Crystal  Symmetry  Theory  Remark  Result
LaAu3Al2  P6/mmm, hexagonal  PET-MAD-S 1.6 (machine-learned potential)  -  volume of the unit cell (Z = 1) 119.8 Å³
Ni2AlSi2  P-3m1, trigonal  MACE-MPA-0 (machine-learned potential)  -  unit-cell volume 63.49 Å³; number of formula units Z 1
AgP2SbSe6  C2  PBE+D3(BJ)  -  volume of the conventional unit cell 499.9 Å³; number of atoms in the cell 20; volume per atom 25.00 Å³
Li5SbO4  C2/m, monoclinic  r²SCAN  -  unit cell volume (Z = 2) 219.9 Å³
Ru2Cu  P63/mmc  HSE  -  unit-cell volume 79.08 Å³; number of formula units Z 2; volume per atom 13.18 Å³
ordered AgSnSi0.5Ge0.5Se4  C2, monoclinic  r²SCAN  -  unit cell volume 825.9 Å³; number of atoms in the cell 28
Cd6SSe5  P3m1  AM05  -  cell volume V (Z = 1) 331.3 Å³; volume per atom 27.61 Å³
alpha-Mn2GeO4  -  r2SCAN+U  -  unit-cell volume (28 atoms) 342.4 Å³; volume per atom 12.23 Å³
MnMo2O7  R-3m  r2SCAN+U  -  cell volume V (hexagonal axes, Z = 3) 659.1 Å³
Sr2BeAs2  Cmc21  vdW-DF3-opt1  -  unit cell volume 515.8 Å³; number of formula units Z 4
RbK2P  Fm-3m, cubic  DFT-LDA  -  cell volume V 463.3 Å³; number of formula units Z 4
BiCr3S6  C2/m, monoclinic  r²SCAN  -  cell volume V 417.0 Å³; number of atoms in the cell 20
Ba5Pb11F32  I4/mmm  PBE0  -  unit cell volume (96 atoms) 1752 Å³
HfTi5N6  P4/mmm, tetragonal  vdW-DF-cx  -  unit cell volume 117.8 Å³; number of atoms in the cell 12
BiOF  P31m, trigonal  r2SCAN+D4  -  cell volume 135.3 Å³; number of atoms in the cell 9
Ti3SeBr4Cl3  P3  r2SCAN+U+rVV10  -  cell volume (Z = 1) 283.1 Å³; volume per atom 25.74 Å³
LaHg3  Pm-3m  r²SCAN  -  unit cell volume (4 atoms) 107.3 Å³; volume per atom 26.81 Å³
NbMoAgAl5  Pmm2, orthorhombic  GGA-PBEsol  -  volume of the conventional unit cell (Z = 1) 123.9 Å³
Li2Rh3CuBi3  P63/mcm  r2SCAN+rVV10  -  cell volume (18 atoms) 311.2 Å³
Cs3KAg2Sb2  Pm, monoclinic  GGA-PBEsol  -  cell volume 308.2 Å³; number of formula units Z 1; volume per atom 38.53 Å³
NiAl3  Pmmm, orthorhombic  GGA-PBEsol  -  unit-cell volume (4 atoms) 55.56 Å³
SrCuTeF  P4/nmm, tetragonal  GGA-PBEsol  -  volume of the unit cell (Z = 2) 159.8 Å³
Au2GeSTe2  P3m1, trigonal  HSE  -  cell volume (6 atoms) 132.9 Å³
ordered W0.25Mo0.75S1.5Se0.5  Pm, monoclinic  GFN1-xTB (tight binding)  doubtful: it relaxed to a cell whose proportions differ from the given one's by over 8%  unit cell volume (12 atoms) 216.1 Å³